DFT results

## ilmenite sodium metaantimonate
r2SCAN results
mean on site force constant (Na): 56 N/m
mean on site force constant (Sb): 597 N/m
mean on site force constant (O): 233 N/m

## CaO (burnt lime)
r2SCAN results
mean on site force constant (Ca): 151 N/m
mean on site force constant (O): 122 N/m

## Ba2CrN3 (space group P-1)
r2SCAN results
mean on site force constant (Ba): 89 N/m
mean on site force constant (Cr): 616 N/m
mean on site force constant (N): 205 N/m

## CsSbO(OH)4 (space group P-1)
r2SCAN results
mean on site force constant (Cs): 36 N/m
mean on site force constant (Sb): 628 N/m
mean on site force constant (O): 351 N/m
mean on site force constant (H): 255 N/m

## Tl2PbZrS4 (space group C2/c)
r2SCAN+rVV10 results
mean on site force constant (Tl): 29 N/m
mean on site force constant (Pb): 60 N/m
mean on site force constant (Zr): 144 N/m
mean on site force constant (S): 86 N/m

## Mg3MnO4 (space group Pmmm)
r2SCAN+U results
mean on site force constant (Mg): 172 N/m
mean on site force constant (Mn): 171 N/m
mean on site force constant (O): 177 N/m

## Ge3SeS2 (space group P21/m)
r2SCAN+rVV10 results
mean on site force constant (Ge): 90 N/m
mean on site force constant (Se): 104 N/m
mean on site force constant (S): 96 N/m

## Ti2Cu (space group I4/mmm)
r2SCAN results
mean on site force constant (Ti): 153 N/m
mean on site force constant (Cu): 62 N/m

## α-Bi(SeO3)Cl
r2SCAN results
mean on site force constant (Bi): 160 N/m
mean on site force constant (Se): 510 N/m
mean on site force constant (Cl): 51 N/m
mean on site force constant (O): 210 N/m

## FeB2 (iron diboride) (space group Pnma)
r2SCAN results
mean on site force constant (Fe): 426 N/m
mean on site force constant (B): 235 N/m

## Co5GaAl4 (space group P4/mmm)
r2SCAN results
mean on site force constant (Co): 190 N/m
mean on site force constant (Ga): 176 N/m
mean on site force constant (Al): 181 N/m

## Ni3VO4(AsO4) (space group C2/m)
r2SCAN+U results
mean on site force constant (Ni): 200 N/m
mean on site force constant (V): 731 N/m
mean on site force constant (As): 722 N/m
mean on site force constant (O): 252 N/m

## Pt3In7 (space group Im-3m)
r2SCAN results
mean on site force constant (Pt): 130 N/m
mean on site force constant (In): 93 N/m

## CdSe (space group P63mc)
r2SCAN+rVV10 results
mean on site force constant (Cd): 90 N/m
mean on site force constant (Se): 116 N/m

## BaFeF4 (space group Cmc21)
r2SCAN+U results
mean on site force constant (Ba): 102 N/m
mean on site force constant (Fe): 196 N/m
mean on site force constant (F): 81 N/m

## GaZr4N3 (space group P63/mmc)
r2SCAN results
mean on site force constant (Ga): 86 N/m
mean on site force constant (Zr): 234 N/m
mean on site force constant (N): 196 N/m